Calculated properties

Q: What does mBEEF give for Sn2GeSi (space group P-6m2) (remark: doubtful: it includes the strain energy of another functional's geometry)?
A: The formation energy is 0.11 eV/atom.

Q: What does r2SCAN+rVV10 give for GaSb3O6 (space group P2_1)?
A: The formation energy is -1.55 eV/atom.